{"formula": "LuCu2O4", "sg": "I41/a", "xc": "MACE-MPA-0 (machine-learned potential)", "conventional cell volume (Z = 4) [Å³]": 299.5}
{"formula": "Zr3TaN", "sg": "Pm-3m", "xc": "SevenNet-l3i5 (machine-learned potential)", "conventional cell volume [Å³]": 94.40, "number of formula units Z": 1}
{"formula": "ZrO2", "sg": "Pnma", "xc": "DFT (PBEsol)", "conventional cell volume [Å³]": 139.7, "number of formula units Z": 4}
{"formula": "BaSr2TiSn2O9", "sg": "P3m1", "xc": "DFT (r2SCAN)", "conventional cell volume (15 atoms) [Å³]": 197.1}
{"formula": "B2 CuPd", "sg": "Pm-3m", "xc": "WC", "conventional cell volume [Å³]": 25.94, "number of formula units Z": 1, "volume per atom [Å³]": 12.97}
{"formula": "sodium beta-alumina", "sg": "P63/mmc", "xc": "rVV10", "conventional cell volume (Z = 2) [Å³]": 634.5}
{"formula": "NbRu7", "sg": "Fm-3m", "xc": "DFT (r2SCAN)", "conventional cell volume (Z = 4) [Å³]": 449.9, "volume per atom [Å³]": 14.06}
{"formula": "Y2IrAuC", "sg": "P4/mmm", "xc": "MS0", "conventional cell volume [Å³]": 95.62, "number of formula units Z": 1}
{"formula": "Cu2CdSiS4", "sg": "I-42m", "xc": "DFT (r2SCAN)", "conventional cell volume (16 atoms) [Å³]": 304.8}
{"formula": "In3Ga2P2Sb3", "sg": "R3m", "xc": "DFT (PBEsol)", "conventional cell volume (hexagonal axes) [Å³]": 856.9, "number of formula units Z": 3, "volume per atom [Å³]": 28.56}
{"formula": "In3GaSb3P", "sg": "Pm", "xc": "DFT (PBEsol)", "conventional cell volume [Å³]": 245.5, "number of formula units Z": 1}
{"formula": "Ca2Ge", "sg": "Fm-3m", "xc": "PET-OMat-S (machine-learned potential)", "conventional cell volume [Å³]": 374.8, "number of formula units Z": 4, "volume per atom [Å³]": 31.23}
{"formula": "δ-AuSn", "sg": "P63/mmc", "xc": "DFT (PBEsol)", "conventional cell volume (4 atoms) [Å³]": 89.98}
{"formula": "iridium monosilicide", "sg": "P21/c", "xc": "r2SCAN+SOC", "conventional cell volume (Z = 4) [Å³]": 110.4}
{"formula": "NaScS2", "sg": "R-3m", "xc": "DFT-LDA", "conventional cell volume (hexagonal axes, 12 atoms) [Å³]": 226.4}
{"formula": "V2FeIr", "sg": "Pccm", "xc": "DFT (r2SCAN)", "conventional cell volume (Z = 16) [Å³]": 848.0}
{"formula": "CaTaN2", "sg": "I41/amd", "xc": "HSE12s", "conventional cell volume (16 atoms) [Å³]": 188.0}
{"formula": "Al2GaP3", "sg": "P3m1", "xc": "MACE-MPA-0 (machine-learned potential)", "conventional cell volume [Å³]": 124.7, "number of atoms in the cell": 6, "volume per atom [Å³]": 20.78}
{"formula": "CsCuI2", "sg": "P4/nmm", "xc": "MS0", "conventional cell volume (Z = 2) [Å³]": 311.8}
{"formula": "spinel zirconium(IV) nitride", "xc": "DFT (PBEsol)", "conventional cell volume [Å³]": 749.5, "number of formula units Z": 8}
{"formula": "ReNiSn", "sg": "P-42m", "xc": "DFT (PBEsol)", "conventional cell volume [Å³]": 197.0, "number of formula units Z": 4}
{"formula": "LaBi3Ge3Se3S9", "sg": "Cc", "xc": "DFT (r2SCAN)", "conventional cell volume [Å³]": 1917, "number of formula units Z": 4}
{"formula": "Li4BaAl", "sg": "Cmcm", "xc": "DFT (r2SCAN)", "conventional cell volume (Z = 4) [Å³]": 677.0, "volume per atom [Å³]": 28.21}
{"formula": "half-Heusler CePdBi", "xc": "DFT (PBE)", "conventional cell volume [Å³]": 323.4, "number of atoms in the cell": 12}